Calculated properties

According to DFT (r2SCAN), Y2Si [R-3m] has a basal-plane ρλ of 24.64 10⁻¹⁶ Ω m² and a ρ × λ parallel to the c axis of 26.52 10⁻¹⁶ Ω m².

According to DFT (PBEsol), purple plague (Al2Au) [Fm-3m] (+1% biaxial strain in the (001) plane) has a basal-plane ρλ of 9.894 10⁻¹⁶ Ω m², a ρ × λ parallel to the c axis of 10.59 10⁻¹⁶ Ω m², an energy relative to the unstrained structure of 1.325 meV/atom and an average of the two in-plane principal stresses (tension taken as positive) of 1.214 GPa.

According to DFT (PBEsol), alpha-Sc (-1.5% uniaxial strain along [0001]) has a basal-plane ρλ of 13.53 10⁻¹⁶ Ω m², a ρ × λ parallel to the c axis of 4.943 10⁻¹⁶ Ω m², an energy relative to the unstrained structure of 1.491 meV/atom and an axial stress under uniaxial loading (tensile positive) of -1.495 GPa.

According to DFT (PBEsol), MoSi2-type CuHf2 has a basal-plane ρλ of 15.10 10⁻¹⁶ Ω m² and a ρ × λ parallel to the c axis of 23.52 10⁻¹⁶ Ω m².

According to DFT (PBEsol), beta-Sn (-2.4% biaxial strain in the (001) plane) has a basal-plane ρλ of 8.062 10⁻¹⁶ Ω m², a ρ × λ parallel to the c axis of 9.467 10⁻¹⁶ Ω m², an energy relative to the unstrained structure of 13.57 meV/atom and an average of the two in-plane principal stresses (tension taken as positive) of -3.535 GPa.

At the DFT (PBEsol) level, AgTi [P4/nmm] shows a basal-plane ρλ of 11.16 10⁻¹⁶ Ω m² and a ρ × λ parallel to the c axis of 19.33 10⁻¹⁶ Ω m².

At the DFT (PBEsol) level, Al (+1.6% biaxial strain in the (111) plane) shows a basal-plane ρλ of 4.898 10⁻¹⁶ Ω m², a ρ × λ parallel to the c axis of 5.282 10⁻¹⁶ Ω m², an energy relative to the unstrained structure of 3.257 meV/atom and an average of the two in-plane principal stresses (tension taken as positive) of 2.212 GPa.

At the DFT (PBEsol) level, TiW4 [R-3m] shows a basal-plane ρλ of 10.27 10⁻¹⁶ Ω m², a ρ × λ parallel to the c axis of 14.21 10⁻¹⁶ Ω m², a Poisson's ratio (Hill) of 0.313, a longitudinal wave velocity of the polycrystalline aggregate of 5.096 km/s, a transverse elastic wave velocity in the polycrystal of 2.658 km/s and an elastic Debye temperature θ_D of 354.7 K.

At the DFT (r2SCAN) level, TiGa3 [P4/mmm] (on the lattice of TiAl3) shows a basal-plane ρλ of 9.744 10⁻¹⁶ Ω m² and a ρ × λ parallel to the c axis of 10.10 10⁻¹⁶ Ω m².

According to DFT (PBEsol), YTiGa [P4/nmm] has a basal-plane ρλ of 15.15 10⁻¹⁶ Ω m², a ρ × λ parallel to the c axis of 20.74 10⁻¹⁶ Ω m², a Poisson's ratio (Hill) of 0.300, a longitudinal wave velocity of the polycrystalline aggregate of 4.862 km/s, a transverse elastic wave velocity in the polycrystal of 2.599 km/s and an elastic Debye temperature θ_D of 313.6 K.

According to DFT (PBEsol), HfTiN2 [R3m] (on the lattice of HfZrN2) has a basal-plane ρλ of 13.89 10⁻¹⁶ Ω m² and a ρ × λ parallel to the c axis of 13.39 10⁻¹⁶ Ω m².

At the DFT (r2SCAN) level, CoRuSi2 [P4/mmm] shows a basal-plane ρλ of 10.11 10⁻¹⁶ Ω m² and a ρ × λ parallel to the c axis of 30.91 10⁻¹⁶ Ω m².

At the AM05 level, Al3Ag [I4/mmm] shows a basal-plane ρλ of 6.451 10⁻¹⁶ Ω m² and a ρ × λ parallel to the c axis of 7.311 10⁻¹⁶ Ω m².

According to DFT (PBEsol), fcc Ca [Fm-3m] (-4.5% biaxial strain in the (001) plane, other dimensions held) has a basal-plane ρλ of 12.89 10⁻¹⁶ Ω m², a ρ × λ parallel to the c axis of 13.84 10⁻¹⁶ Ω m², an energy relative to the unstrained structure of 21.29 meV/atom and an average of the two in-plane principal stresses (tension taken as positive) of -2.030 GPa.

At the DFT (r2SCAN) level, Ti2MoN3 [I4/mmm] shows a basal-plane ρλ of 5.106 10⁻¹⁶ Ω m², a ρ × λ parallel to the c axis of 12.16 10⁻¹⁶ Ω m², a Poisson's ratio (Hill) of 0.304, a longitudinal wave velocity of the polycrystalline aggregate of 8.667 km/s, a transverse elastic wave velocity in the polycrystal of 4.598 km/s and an elastic Debye temperature θ_D of 717.7 K.

According to DFT (r2SCAN), alpha-NiS [P63/mmc] (at 5 GPa) has a basal-plane ρλ of 15.49 10⁻¹⁶ Ω m² and a ρ × λ parallel to the c axis of 7.296 10⁻¹⁶ Ω m².

At the DFT (PBEsol) level, Cu2AgNi [P4/mmm] shows a basal-plane ρλ of 9.342 10⁻¹⁶ Ω m², a ρ × λ parallel to the c axis of 8.339 10⁻¹⁶ Ω m², a Poisson's ratio (Hill) of 0.351, a longitudinal wave velocity of the polycrystalline aggregate of 4.926 km/s, a transverse elastic wave velocity in the polycrystal of 2.357 km/s and an elastic Debye temperature θ_D of 341.0 K.

At the DFT (PBEsol) level, NiSi2 [Fm-3m] (-0.75% uniaxial strain along [001]) shows a basal-plane ρλ of 12.74 10⁻¹⁶ Ω m², a ρ × λ parallel to the c axis of 13.50 10⁻¹⁶ Ω m², an energy relative to the unstrained structure of 0.174 meV/atom and an axial stress under uniaxial loading (tensile positive) of -0.558 GPa.

At the DFT (PBEsol) level, Al2AgTi [P-6m2] shows a basal-plane ρλ of 13.23 10⁻¹⁶ Ω m², a ρ × λ parallel to the c axis of 49.49 10⁻¹⁶ Ω m², a Poisson's ratio (Hill) of 0.264, a longitudinal wave velocity of the polycrystalline aggregate of 6.094 km/s, a transverse elastic wave velocity in the polycrystal of 3.453 km/s and an elastic Debye temperature θ_D of 453.1 K.

According to DFT (PBEsol), CsCl-type RuSc (+1% biaxial strain in the (001) plane, other dimensions held) has a basal-plane ρλ of 6.456 10⁻¹⁶ Ω m², a ρ × λ parallel to the c axis of 6.317 10⁻¹⁶ Ω m², an energy relative to the unstrained structure of 3.515 meV/atom and an average of the two in-plane principal stresses (tension taken as positive) of 3.462 GPa.

At the DFT (PBEsol) level, Ag (-1.5% biaxial strain in the (001) plane) shows a basal-plane ρλ of 8.364 10⁻¹⁶ Ω m² and a ρ × λ parallel to the c axis of 8.294 10⁻¹⁶ Ω m².

At the DFT (r2SCAN) level, V [Im-3m] (+1% biaxial strain in the (001) plane, other dimensions held) shows a basal-plane ρλ of 3.629 10⁻¹⁶ Ω m², a ρ × λ parallel to the c axis of 3.578 10⁻¹⁶ Ω m², an energy relative to the unstrained structure of 3.361 meV/atom and an average of the two in-plane principal stresses (tension taken as positive) of 4.128 GPa.

At the AM05 level, TaRe2 [P-3m1] shows a basal-plane ρλ of 5.346 10⁻¹⁶ Ω m² and a ρ × λ parallel to the c axis of 6.789 10⁻¹⁶ Ω m².

According to DFT (PBEsol), MoTiN [I4_1md] has a basal-plane ρλ of 10.96 10⁻¹⁶ Ω m², a ρ × λ parallel to the c axis of 19.30 10⁻¹⁶ Ω m², a Poisson's ratio (Hill) of 0.301, a longitudinal wave velocity of the polycrystalline aggregate of 6.529 km/s, a transverse elastic wave velocity in the polycrystal of 3.485 km/s and an elastic Debye temperature θ_D of 508.8 K.

At the DFT (r2SCAN) level, Ti2HfN3 [I4/mmm] shows a basal-plane ρλ of 5.976 10⁻¹⁶ Ω m², a Poisson's ratio (Hill) of 0.233, a longitudinal wave velocity of the polycrystalline aggregate of 7.825 km/s, a transverse elastic wave velocity in the polycrystal of 4.616 km/s and an elastic Debye temperature θ_D of 699.0 K.

According to DFT (PBEsol), TiN (+2% uniaxial strain along [111], other dimensions held) has a basal-plane ρλ of 5.931 10⁻¹⁶ Ω m², a ρ × λ parallel to the c axis of 6.301 10⁻¹⁶ Ω m², an energy relative to the unstrained structure of 5.920 meV/atom and an axial stress under uniaxial loading (tensile positive) of 10.23 GPa.

At the DFT (LDA) level, TiH2 [I4/mmm] (on the lattice of ZrH2) shows a basal-plane ρλ of 21.30 10⁻¹⁶ Ω m² and a ρ × λ parallel to the c axis of 18.38 10⁻¹⁶ Ω m².

At the DFT (r2SCAN) level, WC-type MoC shows a basal-plane ρλ of 16.15 10⁻¹⁶ Ω m² and a ρ × λ parallel to the c axis of 20.07 10⁻¹⁶ Ω m².

According to RPBE, MoTiC [P3m1] has a basal-plane ρλ of 19.66 10⁻¹⁶ Ω m² and a ρ × λ parallel to the c axis of 17.73 10⁻¹⁶ Ω m².

According to DFT (PBEsol), WTa3C2 [P3m1] has a basal-plane ρλ of 15.18 10⁻¹⁶ Ω m², a ρ × λ parallel to the c axis of 13.57 10⁻¹⁶ Ω m², a Poisson's ratio (Hill) of 0.271, a longitudinal wave velocity of the polycrystalline aggregate of 5.610 km/s, a transverse elastic wave velocity in the polycrystal of 3.146 km/s and an elastic Debye temperature θ_D of 440.4 K.

According to PW91, α-Ti [P63/mmc] (+3% biaxial strain in the (0001) plane, other dimensions held) has a basal-plane ρλ of 12.12 10⁻¹⁶ Ω m², a ρ × λ parallel to the c axis of 11.30 10⁻¹⁶ Ω m², an energy relative to the unstrained structure of 20.72 meV/atom and an average of the two in-plane principal stresses (tension taken as positive) of 6.818 GPa.

At the WC level, Cu (-1.6% biaxial strain in the (001) plane) shows a basal-plane ρλ of 6.495 10⁻¹⁶ Ω m² and a ρ × λ parallel to the c axis of 6.374 10⁻¹⁶ Ω m².